Simulation summary

Within DFT (r2SCAN), BaTa2O6 (barium metatantalate) (C2/m, #12) (at T = 300 K) is found to have an a-axis phonon thermal conductivity κ_ph of 4.0 W/m·K, a κ_lat (b axis) of 6.9 W/m·K and a LTC along the c-axis of 2.8 W/m·K.
ordered In0.5Al0.5P (I-42d, #122) (at T = 300 K) was studied in DFT (r2SCAN), where its a-axis phonon thermal conductivity κ_ph equals 29 W/m·K, its κ_lat (b axis) equals 29 W/m·K and its LTC along the c-axis equals 28 W/m·K.
Within DFT (r2SCAN), Ag3Ca2O6Ta (C2/m, #12) (at T = 600 K) is found to have an a-axis phonon thermal conductivity κ_ph of 2.5 W/m·K, a κ_lat (b axis) of 2.6 W/m·K and a LTC along the c-axis of 4.8 W/m·K.
CrMg2N4Sr (Pmn21, #31) (at T = 300 K) was studied in DFT (r2SCAN), where its a-axis phonon thermal conductivity κ_ph equals 9.1 W/m·K, its κ_lat (b axis) equals 4.9 W/m·K and its LTC along the c-axis equals 7.0 W/m·K.
Within DFT (r2SCAN), CaSO3 (calcium sulfite) (P21/c, #14) (at T = 300 K) is found to have a lattice thermal conductivity κ_L of 3.4 W/m·K, an isotopically pure lattice thermal conductivity of 3.4 W/m·K, a phonon thermal conductivity κ_ph in grains of size 100 nm of 2.8 W/m·K, a lattice component of thermal diffusivity of 1.5 mm²/s, an isochoric heat capacity Cv of 2.27 MJ/(m³ K) and a heat-capacity-weighted anharmonic phonon linewidth as a percentage of frequency of 2.1.
AsLa3O3 (C2/m, #12) (at T = 600 K) was studied in DFT (r2SCAN), where its lattice thermal conductivity κ_L equals 1.5 W/m·K, its isotopically pure lattice thermal conductivity equals 1.5 W/m·K, its phonon thermal conductivity κ_ph in grains of size 100 nm equals 1.3 W/m·K, its lattice component of thermal diffusivity equals 0.77 mm²/s, its isochoric heat capacity Cv equals 1.90 MJ/(m³ K) and its heat-capacity-weighted anharmonic phonon linewidth as a percentage of frequency equals 6.6.
Within r2SCAN+rVV10, Gd2NBr3 (P-1) (at 600 K) is found to have a lattice thermal conductivity κ_L of 0.59 W/m·K, an isotopically pure lattice thermal conductivity of 0.59 W/m·K, a phonon thermal conductivity κ_ph in grains of size 100 nm of 0.55 W/m·K, a lattice component of thermal diffusivity of 0.38 mm²/s, an isochoric heat capacity Cv of 1.53 MJ/(m³ K) and a heat-capacity-weighted anharmonic phonon linewidth as a percentage of frequency of 7.6.
YScO3 (yttrium scandate) (P63cm, #185) (at T = 600 K) was studied in DFT (r2SCAN), where its a-axis phonon thermal conductivity κ_ph equals 5.9 W/m·K, its κ_lat (b axis) equals 5.9 W/m·K and its LTC along the c-axis equals 5.5 W/m·K.
BaHo2CuO5 (Pnma) (at 600 K) was studied in DFT (r2SCAN), where its a-axis phonon thermal conductivity κ_ph equals 2.4 W/m·K, its κ_lat (b axis) equals 2.7 W/m·K and its LTC along the c-axis equals 2.1 W/m·K.
hcp rhenium (P63/mmc, #194) (at T = 600 K) was studied in DFT (r2SCAN) (remark: metallic, and in good metals electrons carry most of the heat; by r2SCAN, their part is 49 W/(m K) at 300 K; the lattice part leaves out scattering by electrons, so may be too high), where its a-axis phonon thermal conductivity κ_ph equals 21 W/m·K, its κ_lat (b axis) equals 21 W/m·K and its LTC along the c-axis equals 29 W/m·K.
Within DFT (r2SCAN), monoclinic neodymium aluminum borate (C2/c, #15) (at T = 300 K) is found to have an a-axis phonon thermal conductivity κ_ph of 8.2 W/m·K, a κ_lat (b axis) of 9.3 W/m·K and a LTC along the c-axis of 5.5 W/m·K.
GaInO3 (R-3, #148) (at T = 600 K) was studied in DFT (r2SCAN), where its a-axis phonon thermal conductivity κ_ph equals 5.2 W/m·K, its κ_lat (b axis) equals 5.2 W/m·K and its LTC along the c-axis equals 5.7 W/m·K.